Formula  Symmetry  Method  Remark  Total spin moment per formula unit [μB]
rhombohedral NiIn6Hf(BO3)8  R-3  r²SCAN  the magnetic order is undecided  2.0
orthorhombic MnFe5PtCo  Amm2  r²SCAN  another spin order may be lower  19.27
rhombohedral MnTi2ZrO6  R3  r²SCAN  another spin order may be lower  5.95
monoclinic Cd2Zn2TeSe3  C2  HSE06  -  0.00
Hf5NiSb3  P63/mcm  r²SCAN  -  0.00
tetragonal Li2SeO4 (lithium selenate)  I-42d  r²SCAN  -  0.00
CaLaC4  I41/amd  r²SCAN  -  0.00
hexagonal Hf2InB2  P-6m2  r²SCAN+rVV10  -  0.00
rhombohedral FeCl2F6  R-3  optB88-vdW+SOC  another spin order may be lower  1.98
trigonal SrMgVF6  P-31c  r²SCAN+U  -  3.00
cubic LiMgAgSn  F-43m  r²SCAN  -  0.00
tetragonal Sr2Ni3IrAs4  P-4m2  r²SCAN  -  0.00
zircon-type tantalum orthoborate  -  HSE06  -  0.00
monoclinic Cu2HfSe3  C2/m  r²SCAN+rVV10  -  0.00
FePd15Se32  P-1  r²SCAN  the magnetic order is undecided  2.07
CeMgSi2  I41/amd  r²SCAN  -  0.00
hexagonal KBa2Pt3Sb3  P6_3/mcm  r²SCAN+rVV10  -  0.00
K3FeCo2F9  P63/mmc  PBE+U  another spin order may be lower  10.01
trigonal CoGe (cobalt monogermanide)  P-3m1  rVV10  another spin order may be lower  1.37
Pb2CdTeO6  P21/c  r²SCAN  -  0.00
cubic Ni2RuGe  Fm-3m  PW91  doubtful  0.32
hexagonal Li4O  P6/mmm  r²SCAN  -  0.00
Fe5GaAl2  P4/mmm  r²SCAN  -  7.00
orthorhombic ThCl2F2  Cmcm  r²SCAN+rVV10  -  0.00
LaBiO2Te  I4mm  HSE06  -  0.00
orthorhombic CrPt3  Pmmn  LDA  not the ground state  1.80
LiTlVI6  C2  r²SCAN+U+rVV10  -  0.00
tetragonal ErPtGa5  P4/mmm  OFR2  4f moments left out  0.00
rhombohedral K2NaPu3O12  R-3m  r²SCAN  -  1.00
SrCo2As2  I4/mmm  PBE  other calculations of this phase find no net moment  0.91
monoclinic ThCu5Sb  P2_1/m  r²SCAN  -  0.00
Th3PtCd5  P-62m  r²SCAN  -  0.00